Simulation summary

1. AgCuS (#63): PBEsol+D3(BJ) (remark: doubtful: it relaxed to a cell whose proportions differ from the given one's by over 8%) unit cell volume 195.8 Å³, number of atoms in the cell 12, volume per atom 16.31 Å³
2. K2PdF4 (#139): MACE-MPA-0 (machine-learned potential) unit cell volume (Z = 2) 249.9 Å³, volume per atom 17.85 Å³
3. Y2InGaN4 (#38): HSE12s+SOC volume of the unit cell (16 atoms) 248.7 Å³
4. Ta3S4 (P63/m): r2SCAN+rVV10 volume of the unit cell (Z = 2) 265.2 Å³
5. CoPd5 (#65): PET-OMat-S (machine-learned potential) volume of the unit cell (Z = 2) 176.5 Å³
6. BaCaO2 (I41/amd): DFT-r2SCAN cell volume V 281.9 Å³, number of formula units Z 4
7. KInSn2 (#20): DFT-r2SCAN conventional cell volume 517.1 Å³, number of formula units Z 4
8. La6Pd13Zn4 (#229): DFT-r2SCAN conventional cell volume (Z = 2) 916.8 Å³, volume per atom 19.93 Å³
9. ThCr2Si2-type YIr2Si2: MACE-MPA-0 (machine-learned potential) volume of the unit cell (Z = 2) 166.0 Å³
10. CaSO4 (#62): DFT-r2SCAN conventional cell volume (24 atoms) 334.3 Å³, volume per atom 13.93 Å³
11. fct PtFe: DFT-PBE volume of the unit cell (Z = 1) 27.99 Å³
12. CaZnBiF (#129): PET-MAD-S 1.6 (machine-learned potential) unit-cell volume (8 atoms) 168.0 Å³, volume per atom 20.99 Å³